DFT results

Crystal, Space group, Functional, Result
Li2BeSiO4, Pc, r²SCAN, stiffness matrix element C44 94.7 GPa; stiffness matrix element C55 90.6 GPa; stiffness matrix element C66 63.7 GPa; stiffness matrix element C15 -0.9 GPa; stiffness matrix element C25 -0.7 GPa; stiffness matrix element C35 1.2 GPa
Cs3La(N3)6, "P-1, No. 2", r²SCAN, stiffness matrix element C24 0.4 GPa; stiffness matrix element C25 1.2 GPa; stiffness matrix element C26 0.3 GPa; stiffness matrix element C34 -0.2 GPa; stiffness matrix element C35 -1.2 GPa; stiffness matrix element C36 1.2 GPa